Calculated properties

arsenene/MgAl2Se4 van der Waals heterostructure
functional: r2SCAN+rVV10 with HSE06 band edges
band offset CBM(arsenene) − CBM(MgAl2Se4): -0.303 eV

CH/PtSeTe van der Waals heterostructure
functional: r2SCAN+rVV10 with HSE06 band edges
band offset CBM(CH) − CBM(PtSeTe): 2.58 eV

calcium hydroxide/zirconium disulfide van der Waals heterostructure
functional: r2SCAN+rVV10 with HSE06 band edges
band offset CBM(Ca(OH)2) − CBM(ZrS2): 3.90 eV

hafnium nitride bromide/molybdenum diselenide van der Waals heterostructure
functional: r2SCAN+rVV10 with HSE06 band edges
band offset CBM(HfNBr) − CBM(MoSe2): -0.204 eV